DFT results

Calculations on the HfO2(001) [P4_2/nmc]/TaON(100) [P2_1/c] interface with r2SCAN+rVV10 yield an ideal work of separation (W_sep) of 3.26 J m⁻², a shortest nearest-neighbour distance across the interface of 2.03 Å and a dipole-induced potential shift at the interface of -0.61 eV.